- monoclinic Mn₂TeI₈ in C2/m: r2SCAN+U+rVV10 V_zz at the Mn nucleus -2.82 ×10²¹ V/m², asymmetry parameter of the electric field gradient at Mn 0.71, magnitude of the Mn quadrupole coupling constant 22.5 MHz, maximum manganese nuclear quadrupole resonance (NQR) frequency 6.25 MHz, V_zz at the Te nucleus 7.53 ×10²¹ V/m², asymmetry parameter of the electric field gradient at Te 0.01
- tetragonal BaSrBiF₂ in I4mm: r2SCAN+rVV10 V_zz at the Ba nucleus -5.59 ×10²¹ V/m², asymmetry parameter of the electric field gradient at Ba 0.00, magnitude of the Ba quadrupole coupling constant 31.9 MHz, maximum barium nuclear quadrupole resonance (NQR) frequency 15.9 MHz, V_zz at the Sr nucleus 1.01 ×10²¹ V/m², asymmetry parameter of the electric field gradient at Sr 0.00